compound	space group	system	theory	remark	result
Bi1 Mg1 Sb1 Sr2	Cmc2_1	lanthanum-on-strontium substitution, site at 0 0.03 0, multiplicity 4, Wyckoff letter a	DD-RSH-CAM	-	trap level E_t − E_v (0/+) 1.23 eV; trap depth E_c − E_t (0/+) 0.02 eV
indium gallium zinc oxide	R3m	sodium-on-zinc substitution	r2SCAN with HSE06 band edges	further charges may be stable	trap level E_t − E_v (-/0) 0.87 eV; trap depth E_c − E_t (-/0) 2.14 eV
yttrium oxyfluoride	P2_1/c	zirconium-on-yttrium substitution	r2SCAN with HSE06 band edges	-	trap level E_t − E_v (3-/2-) 6.52 eV; trap depth E_c − E_t (3-/2-) 0.14 eV
Cu2 Mg1 S3 Se1 Si1	Cm	silicon vacancy	r2SCAN with HSE06 band edges	further charges may be stable	trap level E_t − E_v (+/2+) 0.56 eV; trap depth E_c − E_t (+/2+) 2.12 eV; trap level E_t − E_v (2-/-) 1.55 eV; trap depth E_c − E_t (2-/-) 1.13 eV; trap level E_t − E_v (3-/2-) 2.13 eV; trap depth E_c − E_t (3-/2-) 0.56 eV